Calculated properties

According to r2SCAN meta-GGA, LiAuSb [F-43m] has an occupation n_5d per Au atom of 9.7, an Au 5d-band center vs. E$_{F}$ (occupied states) of -4.50 eV, an occupation n_5s per Sb atom of 1.7, a Sb 5s-band center vs. E$_{F}$ (occupied states) of -9.54 eV, an occupation n_5p per Sb atom of 4.0 and a Sb 5p-band center vs. E$_{F}$ (occupied states) of -2.86 eV.
According to r2SCAN meta-GGA, RhWTa$_{2}$ [P4/mmm] has an occupation n_5d per Ta atom of 3.8, a Ta 5d-band center vs. E$_{F}$ (occupied states) of -2.99 eV, an occupation n_5d per W atom of 5.1, a W 5d-band center vs. E$_{F}$ (occupied states) of -2.51 eV, an occupation n_4d per Rh atom of 8.2 and a Rh 4d-band center vs. E$_{F}$ (occupied states) of -3.67 eV.